Simulation summary

1. Mg3Ga12Sn (space group P4/mmm): r2SCAN conventional cell volume (Z = 1) 296.5 Å³
2. SnGeO2 (space group P4/nmm): LDA conventional cell volume (8 atoms) 119.2 Å³
3. rock-salt CrN (space group Fm-3m): LDA (remark: doubtful) conventional cell volume 64.30 Å³, number of formula units Z 4
4. Mg2Y3In (space group P-3m1): r2SCAN conventional cell volume (6 atoms) 162.2 Å³, volume per atom 27.04 Å³